## InMgSc2C (P4/mmm)
DFT (r2SCAN) results
optical absorption per unit volume of a small spherical particle in water between 400 and 700 nm: 16 μm²/μm³
optical absorption per unit volume of a small spherical particle in water between 700 and 1350 nm: 9.1 μm²/μm³

## silver thioarsenate (Ag3AsS4) (Pmn21), p-type transport
r2SCAN + spin-orbit coupling results
remark: The undoped crystal's own electrons and holes change the coefficient by 10 μV/K or more up to 10¹⁹ per cm³ at 900 K, and the second set's often at heavier doping and lower temperature too. Those values hang on the gap, and on giving electrons and holes the same relaxation time. r2SCAN usually makes a gap too narrow. HSE06 gives these bands a gap of 1.56 eV
maximum power factor divided by relaxation time at 300 K: 11 ×10¹⁰ W/(m K² s)
maximum power factor divided by relaxation time at 600 K: 25 ×10¹⁰ W/(m K² s)
maximum power factor divided by relaxation time at 900 K: 34 ×10¹⁰ W/(m K² s)

## InRuSc (I4mm)
DFT (r2SCAN) results
absolute value of the nuclear quadrupole coupling constant of ruthenium: 105 MHz
highest zero-field quadrupole resonance frequency of the Ru nuclei: 31.6 MHz
indium electric field gradient (Vzz): -8.68 ×10²¹ V/m²
η of the EFG at In: 0.00
absolute value of the nuclear quadrupole coupling constant of indium: 162 MHz
highest zero-field quadrupole resonance frequency of the In nuclei: 27.0 MHz

## RuTaAs (F-43m)
DFT (r2SCAN) results
remark: signs depend on the cell's orientation
r41 (electronic contribution): 0.41 pm/V

## MnRhIr2 (I-4m2)
DFT (r2SCAN) results
size of the spin moment per manganese atom with spin-orbit interaction included: 3.61 μB

## Zr3Ni2Si4 (C2/m)
DFT (r2SCAN) results
stiffness coefficient c44: 105 GPa
stiffness coefficient c55: 78.2 GPa
stiffness coefficient c66: 115 GPa
stiffness coefficient c15: -17.2 GPa
stiffness coefficient c25: 2.2 GPa
stiffness coefficient c35: -10.9 GPa

## CrRbIO6 (C2)
r2SCAN + spin-orbit coupling results
magnetocrystalline anisotropy energy per unit volume: 0.033 MJ/m³
magnetic anisotropy energy (MAE): 0.029 meV per magnetic atom

## magnesium nitride (Mg3N2) (Ia-3), neutral nitrogen vacancy (V_{N}), lattice site 8a (0 0 0), μ_N at the N-rich limit
DFT (r2SCAN) results
energy of formation with atoms fixed at their unrelaxed positions: 4.29 eV

## IrFeMg2Ge2 (Ibam)
DFT (r2SCAN) results
mean atoms-in-molecules (AIM) basin volume for Mg: 6.3 Å^3
mean atoms-in-molecules (AIM) basin volume for Fe: 13.4 Å^3
mean atoms-in-molecules (AIM) basin volume for Ir: 22.2 Å^3
mean atoms-in-molecules (AIM) basin volume for Ge: 25.9 Å^3

## ZnPtMg2Sr (I4mm)
PET-OMat-S (machine-learned potential) results
isotropic shear modulus μ (Hill approximation): 19.75 GPa
Young's modulus E in the Hill approximation: 51.84 GPa
c11: 61.67 GPa
c12: 35.19 GPa
c13: 37.33 GPa
c33: 74.04 GPa

## K5AgI4 (I4/mmm)
DFT (r2SCAN) results
compression modulus: 12 GPa

## Ca2NiRhSn2 (Pmc21)
DFT (r2SCAN) results
nickel electric field gradient (Vzz): -2.37 ×10²¹ V/m²
η of the EFG at Ni: 0.81
absolute value of the nuclear quadrupole coupling constant of nickel: 9.27 MHz
highest zero-field quadrupole resonance frequency of the Ni nuclei: 5.11 MHz
rhodium electric field gradient (Vzz): 4.41 ×10²¹ V/m²
η of the EFG at Rh: 0.15

## (0001)-oriented Mn3Ti2Ge surface (P63/mmc)
DFT (r2SCAN) results
vacuum work function: 4.00 eV

## Ca3Ir2In2 (Pbcm)
hybrid DFT (HSE06) results
calculated band gap: 0.00 eV

## AlAgGeTe4 (I-4)
r2SCAN+rVV10 and r2SCAN results
remark: signs depend on the cell's orientation
piezoelectric modulus e14: 0.03 C/m²
piezoelectric modulus e15: 0.07 C/m²
piezoelectric modulus e31: 0.10 C/m²
piezoelectric modulus e36: 0.08 C/m²

## Al4Zn2Y3 (C2/m)
DFT (r2SCAN) results
worst-axis ρ0λ: 18.5 ×10⁻¹⁶ Ω m²

## rutile vanadium dioxide (P42/mnm), uniaxial strain ∥ [110]: -1%
BEEF-vdW results
density of electronic states g(E) within roughly 0.2 eV on either side of the Fermi level: 0.538 states/eV per atom
spin polarization near the Fermi level: 99.67 %
maximum site-projected spin moment: 1.083 μB
strain-induced change in total energy: 1.489 meV atom⁻¹
σ (uniaxial, tension positive): -4.356 GPa

## IrLaSr2O6 (R-3)
DFT (r2SCAN) results
calculated SOC-corrected band gap: 0.00 eV

## Zn2Cu3La (Cmcm)
DFT (r2SCAN) results
absolute value of the nuclear quadrupole coupling constant of zinc: 5.37 MHz
highest zero-field quadrupole resonance frequency of the Zn nuclei: 1.44 MHz

## SbAs2 (C2/m)
r2SCAN+rVV10 results
mean atoms-in-molecules (AIM) basin volume for Sb: 31.8 Å^3
mean atoms-in-molecules (AIM) basin volume for As: 25.0 Å^3

## FeAgF4 (Cmcm)
r2SCAN+U results
E above hull: 11 meV atom⁻¹
density: 4.83 g/cm^3

## pyrochlore Y2Ge2O7 (Fd-3m), temperature: 300, grain: 20, mass of: O, mass: 16.5
Boltzmann equation in the hybrid HSE06, with O's mass set to 16.5 results
direction-averaged lattice thermal conductivity κ_lat at 300 K from the HSE06 phonon BTE with one element's atomic mass altered: 6.01 W/m·K
maximum directional κ_lat at T = 300 K from the phonon BTE with HSE06 force constants and an artificial mass for one element: 6.01 W/m·K
lattice thermal conductivity along the least conductive direction at 300 K (BTE, HSE06, atomic mass of one element changed): 6.01 W/m·K
phonon thermal conductivity anisotropy (highest/lowest direction) at 300 K from the Boltzmann equation in HSE06, with mass substitution on one element: 1.00
average κL without isotope scattering at 300 K (HSE06 BTE, one element's mass modified): 6.04 W/m·K
HSE06-BTE average phonon linewidth normalized by frequency at 300 K with mass substitution on one element: 2.47 %

## MoThB4 (Cmmm)
DFT (r2SCAN) results
mean Bader effective charge QB of Th: 1.86 e
mean Bader effective charge QB of Mo: 0.66 e
mean Bader effective charge QB of B: -0.63 e

## InAg3 (P63/mmc)
DFT (r2SCAN) results
N_4d(EF) of Ag in states/(eV·Ag atom): 0.055
N_5s(EF) of In in states/(eV·In atom): 0.12
N_5p(EF) of In in states/(eV·In atom): 0.60